Calculated properties

The inner-shell 4f electrons of Pt atoms in LaPt [Cmcm] (reference: platinum, in space group 225) was studied in r²SCAN, where its core-electron binding energy (CEBE) measured from the Fermi level equals 71.73 eV, its XPS chemical shift equals 0.66 eV, its initial-state contribution to the core-level shift equals -0.07 eV and its BE shift due to core-hole screening equals 0.72 eV.
Within r²SCAN, the inner-shell 2p electrons of Ti atoms in Ti₇SiN₈ [Fm3̄m] (reference: titanium, in space group 194) is found to have a core-electron binding energy (CEBE) measured from the Fermi level of 454.54 eV, a XPS chemical shift of 0.74 eV, an initial-state contribution to the core-level shift of 0.88 eV and a BE shift due to core-hole screening of -0.14 eV.
Within r²SCAN, the inner-shell 2p electrons of V atoms in perovskite SrVO₃ (reference: vanadium, in space group 229) is found to have a core-electron binding energy (CEBE) measured from the Fermi level of 514.57 eV, a XPS chemical shift of 2.47 eV, an initial-state contribution to the core-level shift of 2.41 eV and a BE shift due to core-hole screening of 0.05 eV.
The Si 2p core level of C49 TiSi2 [Cmcm] (reference: silicon, in space group 227) was studied in r²SCAN, where its core-electron binding energy (CEBE) measured from the Fermi level equals 99.22 eV, its XPS chemical shift equals 0.43 eV, its initial-state contribution to the core-level shift equals 0.79 eV and its BE shift due to core-hole screening equals -0.36 eV.
Within r²SCAN, the inner-shell 3d electrons of Ag atoms in Ag₃SbSe₄ [I4̄2m] (reference: silver, in space group 225) is found to have a core-electron binding energy (CEBE) measured from the Fermi level of 367.47 eV, a XPS chemical shift of -0.83 eV, an initial-state contribution to the core-level shift of -1.32 eV and a BE shift due to core-hole screening of 0.48 eV.
The Si 2p core level of ε-FeSi [P213] (reference: silicon, in space group 227) was studied in r²SCAN, where its core-electron binding energy (CEBE) measured from the Fermi level equals 99.29 eV, its XPS chemical shift equals 0.50 eV, its initial-state contribution to the core-level shift equals 0.65 eV and its BE shift due to core-hole screening equals -0.15 eV.
Within HSE06, the inner-shell 4f7/2 electrons of Pt atoms in Pt₂Al₃ [P3̄m1] is found to have a core-electron binding energy (CEBE) measured from the Fermi level of 71.46 eV.
Within r²SCAN, the Si 2p core level of Ir4Si5 [P21/m] (reference: silicon, in space group 227) is found to have a core-electron binding energy (CEBE) measured from the Fermi level of 99.74 eV, a XPS chemical shift of 0.95 eV, an initial-state contribution to the core-level shift of 1.03 eV and a BE shift due to core-hole screening of -0.08 eV.